{"formula": "orthorhombic SrRhIr", "sg": "Imma, no. 74", "xc": "DFT (r2SCAN)", "electron occupation of the 4d subshell per rhodium atom": 8.5, "rhodium 4d band centre (filled states only, Fermi level at zero) [eV]": -1.95, "electron occupation of the 5d subshell per iridium atom": 8.1, "iridium 5d band centre (filled states only, Fermi level at zero) [eV]": -2.41}
{"formula": "monoclinic Ag3Au6Ge", "sg": "P21/m, no. 11", "xc": "DFT (r2SCAN)", "electron occupation of the 4d subshell per silver atom": 9.9, "silver 4d band centre (filled states only, Fermi level at zero) [eV]": -4.60, "electron occupation of the 5d subshell per gold atom": 9.8, "gold 5d band centre (filled states only, Fermi level at zero) [eV]": -4.36, "electron occupation of the 4s subshell per germanium atom": 1.8, "germanium 4s band centre (filled states only, Fermi level at zero) [eV]": -8.00}
{"formula": "hexagonal Y9Mg4Ru", "sg": "P63/mmc, no. 194", "xc": "DFT (r2SCAN)", "electron occupation of the 4d subshell per yttrium atom": 2.1, "yttrium 4d band centre (filled states only, Fermi level at zero) [eV]": -1.12, "electron occupation of the 4d subshell per ruthenium atom": 7.6, "ruthenium 4d band centre (filled states only, Fermi level at zero) [eV]": -2.19}
{"formula": "monoclinic Mg2NiSn2", "sg": "C2/m, no. 12", "xc": "DFT (r2SCAN)", "electron occupation of the 3d subshell per nickel atom": 9.0, "nickel 3d band centre (filled states only, Fermi level at zero) [eV]": -1.90, "electron occupation of the 5s subshell per tin atom": 1.6, "tin 5s band centre (filled states only, Fermi level at zero) [eV]": -7.68, "electron occupation of the 5p subshell per tin atom": 3.4, "tin 5p band centre (filled states only, Fermi level at zero) [eV]": -3.12}
{"formula": "triclinic C26H26Cd2N4O10", "sg": "P-1, no. 2", "xc": "r²SCAN+rVV10", "electron occupation of the 2p subshell per carbon atom": 2.7, "occupied C 2p band center relative to the valence band maximum [eV]": -4.79, "electron occupation of the 2p subshell per oxygen atom": 4.8, "occupied O 2p band center relative to the valence band maximum [eV]": -3.20}
{"formula": "monoclinic CdGe5Br12", "sg": "C2/m, no. 12", "xc": "r²SCAN+rVV10", "electron occupation of the 4d subshell per cadmium atom": 10, "occupied Cd 4d band center relative to the valence band maximum [eV]": -7.95, "electron occupation of the 4s subshell per germanium atom": 2.0, "occupied Ge 4s band center relative to the valence band maximum [eV]": -6.06, "electron occupation of the 4p subshell per germanium atom": 1.6, "electron occupation of the 4p subshell per bromine atom": 5.3}
{"formula": "tetragonal Ag2(NH3)4SO4", "sg": "P-421c, no. 114", "xc": "r²SCAN+rVV10", "electron occupation of the 1s subshell per hydrogen atom": 0.4, "occupied H 1s band center relative to the valence band maximum [eV]": -7.51, "electron occupation of the 3p subshell per sulfur atom": 1.2, "occupied S 3p band center relative to the valence band maximum [eV]": -7.08}
{"formula": "orthorhombic Pt3Zn2Al", "sg": "Cmmm, no. 65", "xc": "DFT (r2SCAN)", "electron occupation of the 5d subshell per platinum atom": 9.2, "platinum 5d band centre (filled states only, Fermi level at zero) [eV]": -3.99, "electron occupation of the 3d subshell per zinc atom": 10, "zinc 3d band centre (filled states only, Fermi level at zero) [eV]": -7.75, "electron occupation of the 3p subshell per aluminum atom": 2.4, "aluminum 3p band centre (filled states only, Fermi level at zero) [eV]": -5.20}
{"formula": "tetragonal DyFe2B2", "sg": "I4/mmm, no. 139", "xc": "DFT (r2SCAN)", "electron occupation of the 5d subshell per dysprosium atom": 2.1, "dysprosium 5d band centre (filled states only, Fermi level at zero) [eV]": -3.40, "electron occupation of the 3d subshell per iron atom": 6.7, "iron 3d band centre (filled states only, Fermi level at zero) [eV]": -2.73, "electron occupation of the 2p subshell per boron atom": 2.6, "boron 2p band centre (filled states only, Fermi level at zero) [eV]": -3.20}
{"formula": "monoclinic Ag2Te2S", "sg": "C2/m, no. 12", "xc": "r²SCAN+rVV10", "electron occupation of the 4d subshell per silver atom": 9.8, "silver 4d band centre (filled states only, Fermi level at zero) [eV]": -4.40, "electron occupation of the 5s subshell per tellurium atom": 1.9, "tellurium 5s band centre (filled states only, Fermi level at zero) [eV]": -11.48, "electron occupation of the 5p subshell per tellurium atom": 4.2, "tellurium 5p band centre (filled states only, Fermi level at zero) [eV]": -3.19}
{"formula": "rhombohedral Sr10N5BrCl4", "sg": "R-3m, no. 166", "xc": "DFT (r2SCAN)", "electron occupation of the 2p subshell per nitrogen atom": 4.9, "occupied N 2p band center relative to the valence band maximum [eV]": -0.32, "electron occupation of the 4p subshell per bromine atom": 5.7, "occupied Br 4p band center relative to the valence band maximum [eV]": -4.16, "electron occupation of the 3p subshell per chlorine atom": 5.8, "occupied Cl 3p band center relative to the valence band maximum [eV]": -4.88}
{"formula": "monoclinic Ti4AsSe5", "sg": "C2/m, no. 12", "xc": "DFT (r2SCAN)", "electron occupation of the 4p subshell per selenium atom": 4.5, "selenium 4p band centre (filled states only, Fermi level at zero) [eV]": -3.59}
{"formula": "triclinic C38H18O12S2", "sg": "P-1, no. 2", "xc": "r²SCAN+rVV10", "electron occupation of the 2p subshell per carbon atom": 2.6, "occupied C 2p band center relative to the valence band maximum [eV]": -5.20, "electron occupation of the 1s subshell per hydrogen atom": 0.7, "occupied H 1s band center relative to the valence band maximum [eV]": -5.80, "electron occupation of the 2p subshell per oxygen atom": 4.4, "occupied O 2p band center relative to the valence band maximum [eV]": -3.91}
{"formula": "TiIrGe", "sg": "Pnma", "xc": "DFT (r2SCAN)", "electron occupation of the 3d subshell per titanium atom": 2.9, "titanium 3d band centre (filled states only, Fermi level at zero) [eV]": -2.10, "electron occupation of the 5d subshell per iridium atom": 8.1, "iridium 5d band centre (filled states only, Fermi level at zero) [eV]": -3.54, "electron occupation of the 4s subshell per germanium atom": 1.4, "germanium 4s band centre (filled states only, Fermi level at zero) [eV]": -10.11}
{"formula": "tetragonal Hf6ZnIn", "sg": "P4/mmm, no. 123", "xc": "DFT (r2SCAN)", "electron occupation of the 5d subshell per hafnium atom": 3.2, "hafnium 5d band centre (filled states only, Fermi level at zero) [eV]": -1.60, "electron occupation of the 3d subshell per zinc atom": 9.9, "zinc 3d band centre (filled states only, Fermi level at zero) [eV]": -6.94, "electron occupation of the 5s subshell per indium atom": 1.0, "indium 5s band centre (filled states only, Fermi level at zero) [eV]": -6.56}
{"formula": "monoclinic Bi2SiO5", "sg": "C2/c, no. 15", "xc": "DFT (r2SCAN)", "electron occupation of the 6s subshell per bismuth atom": 1.8, "occupied Bi 6s band center relative to the valence band maximum [eV]": -7.98, "electron occupation of the 6p subshell per bismuth atom": 1.2, "occupied Bi 6p band center relative to the valence band maximum [eV]": -3.87, "electron occupation of the 3p subshell per silicon atom": 0.9, "occupied Si 3p band center relative to the valence band maximum [eV]": -4.23}